First-principles data

With r2SCAN+U+rVV10, we obtain for MnBrCl in Pmn21 a magnetic moment of 0.00 μB/formula unit.
With DFT-r2SCAN, we obtain for Fe1 Rh1 Zr2 in P4/mmm (remark: other calculations of this phase find no net moment) a magnetic moment of 0.85 μB per formula unit.
Calculations on Ti2MoB4 in Pmm2 with DFT-r2SCAN yield a M_tot per f.u. of 0.00 μB.
With TPSS, we obtain for zinc-blende VN (remark: other calculations of this phase find no net moment) a net magnetic moment of 0.95 μB/formula unit.
With DFT-r2SCAN, we obtain for Cu1 H6 Ra1 Rh1 in P212121 a magnetic moment of 0.00 μB/formula unit.
Calculations on Ag2 O6 Te1 Zr1 in R-3 with DFT-r2SCAN yield a total spin moment of 0.00 μB/formula unit.
Calculations on EuCu2Al in C2/m with DFT-HSE06 (remark: another spin order may be lower) yield a magnetic moment of 7.32 μB per formula unit.
With DFT-r2SCAN, we obtain for B2 F8 Li1 Na1 in I-4 a total spin moment of 0.00 μB/formula unit.
Calculations on MnScO3 in P63cm with DFT-HSE06 yield a net magnetic moment of 1.33 μB per formula unit.
Calculations on ScUS4 in C2/m with r2SCAN+rVV10 yield a net magnetic moment of 0.00 μB per formula unit.
With DFT-PBEsol, we obtain for Ge1 Sc1 V1 in I4/mmm a net magnetic moment of 0.00 μB per formula unit.
Calculations on B2 CoFe with DFT (LDA) yield a magnetic moment of 4.41 μB per formula unit.